Formula; Symmetry; Method; Result
rubidium silver tantalum telluride RbAg2TaTe4; Ama2; r2SCAN+rVV10; "mean Bader basin volume (Rb) 32.2 Å³; mean Bader basin volume (Ag) 23.5 Å³; mean Bader basin volume (Ta) 17.6 Å³; mean Bader basin volume (Te) 44.9 Å³"
aluminum chromium niobium oxide AlCrNbO6; P42nm; r2SCAN+U; "mean Bader basin volume (Al) 3.2 Å³; mean Bader basin volume (Cr) 6.8 Å³; mean Bader basin volume (Nb) 8.8 Å³; mean Bader basin volume (O) 11.9 Å³"
CrBr2F2; Cmmm; r2SCAN+U+rVV10; "mean Bader basin volume (Cr) 8.4 Å³; mean Bader basin volume (Br) 31.0 Å³; mean Bader basin volume (F) 13.7 Å³"
HfZn2; P-62m; r2SCAN meta-GGA; "mean Bader basin volume (Hf) 15.6 Å³; mean Bader basin volume (Zn) 16.7 Å³"
intermetallic YMnNi4; F-43m; r2SCAN meta-GGA; "mean Bader basin volume (Y) 13.4 Å³; mean Bader basin volume (Mn) 13.5 Å³; mean Bader basin volume (Ni) 13.7 Å³"
intermetallic Y4MgAg3; Pmmm; r2SCAN meta-GGA; "mean Bader basin volume (Y) 18.7 Å³; mean Bader basin volume (Mg) 22.5 Å³; mean Bader basin volume (Ag) 33.3 Å³"
C10H8N2O6V2Zn; P-1; r2SCAN+rVV10; "mean Bader basin volume (N) 12.8 Å³; mean Bader basin volume (H) 5.6 Å³; mean Bader basin volume (Zn) 10.0 Å³; mean Bader basin volume (V) 7.8 Å³; mean Bader basin volume (C) 10.2 Å³; mean Bader basin volume (O) 17.5 Å³"
RaPtPoO6; P312; r2SCAN meta-GGA; "mean Bader basin volume (Ra) 30.6 Å³; mean Bader basin volume (Pt) 12.4 Å³; mean Bader basin volume (Po) 13.0 Å³; mean Bader basin volume (O) 15.8 Å³"
La2Cu4Ge3As; P4mm; r2SCAN meta-GGA; "mean Bader basin volume (La) 21.5 Å³; mean Bader basin volume (Cu) 14.3 Å³; mean Bader basin volume (Ge) 19.6 Å³; mean Bader basin volume (As) 22.1 Å³"
copper rhodium selenide CuRh5Se8; F-43m; r2SCAN meta-GGA; "mean Bader basin volume (Cu) 15.3 Å³; mean Bader basin volume (Rh) 16.5 Å³; mean Bader basin volume (Se) 22.0 Å³"
UHBr6; P-1; r2SCAN+rVV10; "mean Bader basin volume (U) 18.8 Å³; mean Bader basin volume (H) 3.7 Å³; mean Bader basin volume (Br) 37.0 Å³"
thallium indium sulfide TlIn3S5; C2/m; r2SCAN meta-GGA; "mean Bader basin volume (Tl) 33.2 Å³; mean Bader basin volume (In) 15.6 Å³; mean Bader basin volume (S) 27.7 Å³"
C12H8CuIN2; P-1; r2SCAN+rVV10; "mean Bader basin volume (N) 13.7 Å³; mean Bader basin volume (H) 6.9 Å³; mean Bader basin volume (Cu) 15.5 Å³; mean Bader basin volume (C) 10.2 Å³; mean Bader basin volume (I) 49.3 Å³"
Ba8PtS3I4; R-3m; r2SCAN+rVV10; "mean Bader basin volume (Ba) 29.9 Å³; mean Bader basin volume (Pt) 46.1 Å³; mean Bader basin volume (S) 37.3 Å³; mean Bader basin volume (I) 51.6 Å³"
lanthanum gold hydride LaAuH; P4/nmm; r2SCAN meta-GGA; "mean Bader basin volume (La) 21.0 Å³; mean Bader basin volume (Au) 28.3 Å³; mean Bader basin volume (H) 8.9 Å³"
intermetallic VRu2Rh8; C2/m; r2SCAN meta-GGA; "mean Bader basin volume (V) 9.0 Å³; mean Bader basin volume (Ru) 13.5 Å³; mean Bader basin volume (Rh) 14.2 Å³"
K3Na2LiPoO6; Cc; r2SCAN meta-GGA; "mean Bader basin volume (K) 19.6 Å³; mean Bader basin volume (Na) 8.5 Å³; mean Bader basin volume (Li) 3.0 Å³; mean Bader basin volume (Po) 12.1 Å³; mean Bader basin volume (O) 17.4 Å³"
yttrium silver tin sulfide YAgSnS3; Pnma; r2SCAN meta-GGA; "mean Bader basin volume (Ag) 20.8 Å³; mean Bader basin volume (Y) 15.4 Å³; mean Bader basin volume (Sn) 23.8 Å³; mean Bader basin volume (S) 27.1 Å³"
manganese indium tin selenide MnInSn2Se4; P2/m; r2SCAN+rVV10; "mean Bader basin volume (Mn) 13.6 Å³; mean Bader basin volume (In) 20.1 Å³; mean Bader basin volume (Sn) 23.1 Å³; mean Bader basin volume (Se) 29.1 Å³"
intermetallic SrCu2; P6/mmm; r2SCAN meta-GGA; "mean Bader basin volume (Sr) 19.8 Å³; mean Bader basin volume (Cu) 23.1 Å³"
intermetallic ErTi2Ga4; I4/mmm; r2SCAN meta-GGA; "mean Bader basin volume (Er) 16.3 Å³; mean Bader basin volume (Ti) 12.3 Å³; mean Bader basin volume (Ga) 20.3 Å³"
lithium protactinium zirconium selenide LiPaZrSe4; Imma; r2SCAN+rVV10; "mean Bader basin volume (Li) 3.9 Å³; mean Bader basin volume (Pa) 21.2 Å³; mean Bader basin volume (Zr) 14.6 Å³; mean Bader basin volume (Se) 35.5 Å³"
scandium nickel boride ScNiB4; I4/mmm; r2SCAN meta-GGA; "mean Bader basin volume (Sc) 10.2 Å³; mean Bader basin volume (Ni) 11.2 Å³; mean Bader basin volume (B) 8.7 Å³"
intermetallic Ba3Mg4Zn4; Immm; r2SCAN meta-GGA; "mean Bader basin volume (Ba) 30.7 Å³; mean Bader basin volume (Mg) 13.4 Å³; mean Bader basin volume (Zn) 41.5 Å³"